With r2SCAN meta-GGA, we obtain for Zr2Pt2InSb (I-42d) (remark: signs depend on the cell's orientation) an e14 component of the piezoelectric stress tensor of 0.04 C m⁻² and an e36 component of the piezoelectric stress tensor of 0.04 C m⁻².

With r2SCAN+rVV10 and r2SCAN, we obtain for Ag2HgGeTe2S2 (C2) (remark: signs depend on the cell's orientation) an e14 component of the piezoelectric stress tensor of 0.12 C m⁻², an e16 component of the piezoelectric stress tensor of -0.32 C m⁻², an e21 component of the piezoelectric stress tensor of -0.17 C m⁻², an e22 component of the piezoelectric stress tensor of -0.02 C m⁻², an e23 component of the piezoelectric stress tensor of 0.23 C m⁻² and an e25 component of the piezoelectric stress tensor of 0.20 C m⁻².

Calculations on V3Mo(PO4)6 (P1) with r2SCAN+U and HSE06 (remark: signs depend on the cell's orientation) yield an e11 component of the piezoelectric stress tensor of -0.06 C m⁻², an e12 component of the piezoelectric stress tensor of -0.07 C m⁻², an e13 component of the piezoelectric stress tensor of -0.01 C m⁻², an e14 component of the piezoelectric stress tensor of -0.06 C m⁻², an e15 component of the piezoelectric stress tensor of 0.11 C m⁻² and an e16 component of the piezoelectric stress tensor of 0.13 C m⁻².

With r2SCAN+rVV10 and r2SCAN, we obtain for BaMg2BiSb (P3m1) (remark: signs depend on the cell's orientation) an e15 component of the piezoelectric stress tensor of 0.01 C m⁻², an e22 component of the piezoelectric stress tensor of 0.00 C m⁻², an e31 component of the piezoelectric stress tensor of -0.01 C m⁻² and an e33 component of the piezoelectric stress tensor of 0.00 C m⁻².

Calculations on Cd3ZnS4 (P-43m) with r2SCAN meta-GGA (remark: signs depend on the cell's orientation) yield an e14 component of the piezoelectric stress tensor of 0.27 C m⁻².

With r2SCAN meta-GGA, we obtain for Ca4Ta6O19 (I23) (remark: signs depend on the cell's orientation) an e14 component of the piezoelectric stress tensor of -0.86 C m⁻².

With r2SCAN+rVV10 and r2SCAN, we obtain for AgZn2AlTe4 (I-42m) (remark: signs depend on the cell's orientation) an e14 component of the piezoelectric stress tensor of -0.02 C m⁻² and an e36 component of the piezoelectric stress tensor of 0.04 C m⁻².

With r2SCAN meta-GGA, we obtain for Pb3Zr2TiO9 (P3m1) (remark: signs depend on the cell's orientation) an e15 component of the piezoelectric stress tensor of -7.65 C m⁻², an e22 component of the piezoelectric stress tensor of -2.71 C m⁻², an e31 component of the piezoelectric stress tensor of -1.92 C m⁻² and an e33 component of the piezoelectric stress tensor of -2.39 C m⁻².

With r2SCAN and HSE06, we obtain for gamma-MnS (P6_3mc) (remark: signs depend on the cell's orientation) an e15 component of the piezoelectric stress tensor of -0.10 C m⁻², an e31 component of the piezoelectric stress tensor of -0.18 C m⁻² and an e33 component of the piezoelectric stress tensor of 0.27 C m⁻².

Calculations on wurtzite MgSe (P63mc) with r2SCAN+rVV10 and r2SCAN (remark: signs depend on the cell's orientation) yield an e15 component of the piezoelectric stress tensor of -0.16 C m⁻², an e31 component of the piezoelectric stress tensor of -0.21 C m⁻² and an e33 component of the piezoelectric stress tensor of 0.48 C m⁻².

Calculations on Ca4LaO(BO3)3 (Cm) with r2SCAN meta-GGA (remark: signs depend on the cell's orientation) yield an e31 component of the piezoelectric stress tensor of 0.39 C m⁻², an e32 component of the piezoelectric stress tensor of 0.45 C m⁻², an e33 component of the piezoelectric stress tensor of -0.10 C m⁻² and an e35 component of the piezoelectric stress tensor of 0.01 C m⁻².

Calculations on Ba3Sn2 (P4_32_12) with r2SCAN meta-GGA (remark: signs depend on the cell's orientation) yield an e14 component of the piezoelectric stress tensor of -0.17 C m⁻².

Calculations on Ba5Mo2O10 (Cc) with r2SCAN+U and PBEsol+U (remark: signs depend on the cell's orientation) yield an e11 component of the piezoelectric stress tensor of 0.88 C m⁻², an e12 component of the piezoelectric stress tensor of 0.27 C m⁻², an e13 component of the piezoelectric stress tensor of -0.45 C m⁻², an e15 component of the piezoelectric stress tensor of 0.42 C m⁻², an e24 component of the piezoelectric stress tensor of 0.30 C m⁻² and an e26 component of the piezoelectric stress tensor of -0.33 C m⁻².

With r2SCAN+rVV10 and r2SCAN, we obtain for Ba4Ga4SnSe12 (P-42_1c) (remark: signs depend on the cell's orientation) an e14 component of the piezoelectric stress tensor of 0.04 C m⁻² and an e36 component of the piezoelectric stress tensor of -0.18 C m⁻².

Calculations on Mg2(PO4)Cl (Pna21) with r2SCAN meta-GGA (remark: signs depend on the cell's orientation) yield an e15 component of the piezoelectric stress tensor of -0.21 C m⁻², an e24 component of the piezoelectric stress tensor of -0.56 C m⁻², an e31 component of the piezoelectric stress tensor of -0.58 C m⁻², an e32 component of the piezoelectric stress tensor of -0.52 C m⁻² and an e33 component of the piezoelectric stress tensor of 0.21 C m⁻².